Within DFT (r2SCAN), Sr2GaSbO6 (space group I4/m) is found to have a vib. free energy (50 K) of 59 meV per atom, a vib. free energy (100 K) of 58 meV per atom, a vib. free energy (200 K) of 47 meV per atom, a vib. free energy (298 K) of 28 meV per atom, a vib. free energy (600 K) of -66 meV per atom and a vib. free energy (1000 K) of -248 meV per atom. Within r2SCAN with spin–orbit coupling, hole transport in rhombohedral AlCdSSb (space group R3m) (remark: The undoped crystal's own electrons and holes change the coefficient by 10 μV/K or more up to 10¹⁸ per cm³ at 600 K and up to 10¹⁹ at 900 K, and the second set's often at heavier doping and lower temperature too. Those values hang on the gap, and on giving electrons and holes the same relaxation time. r2SCAN usually makes a gap too narrow. HSE06 gives these bands a gap of 0.83 eV) is found to have a Seebeck coefficient (1e+18 cm⁻³ doping, 600 K) of 464 μV/K, a Seebeck coefficient (1e+19 cm⁻³ doping, 600 K) of 294 μV/K, a Seebeck coefficient (1e+20 cm⁻³ doping, 600 K) of 132 μV/K and a Seebeck coefficient (1e+21 cm⁻³ doping, 600 K) of 55 μV/K. V2O5 (space group P4/n) was studied in DFT (r2SCAN), where its Fröhlich electron–LO-phonon coupling constant α for the conduction band equals 2.75, its large electron polaron binding energy equals 224.6 meV, its electron large-polaron effective mass equals 3.799 m₀, its Fröhlich coupling constant for holes equals 4.39, its Fröhlich polaron binding energy for holes equals 376.6 meV and its large-polaron mass m_pol (holes) equals 15.286 m₀. orthorhombic nickel diantimonide (space group Pnnm) was studied in DFT (r2SCAN), where its calculated band-gap energy equals 0.00 eV. Within DFT (r2SCAN), trigonal CsKO₃Po (space group P3̄m1) is found to have an EFG tensor eigenvalue V_zz for Cs of 2.60 ×10²¹ V/m², a cesium electric field gradient (EFG) asymmetry parameter of 0.00, a magnitude of C_Q(Cs) of 0.216 MHz, a Cs NQR frequency ν_NQR (highest line) of 0.046 MHz, an EFG tensor eigenvalue V_zz for Po of -63.4 ×10²¹ V/m² and a polonium electric field gradient (EFG) asymmetry parameter of 0.00. the Mg₂Au/Si(100) metal-semiconductor junction was studied in r2SCAN with HSE06 band edges (remark: this method failed its lab check), where its n-type barrier height equals 0.43 eV and its p-type barrier height equals 0.69 eV. Within r2SCAN+rVV10, orthorhombic BaBi₃Ir (space group Pmn2₁) is found to have a calculated E_gap with SO coupling of 0.00 eV. Within r2SCAN+U, Ag2Ni2TeO6 (space group C2/m) is found to have an electron effective mass along a direction 8° from the reciprocal axis c* of 0.29 m₀, a m_e* along b of 0.31 m₀ and an electron effective mass at 8° from the a axis of 0.38 m₀.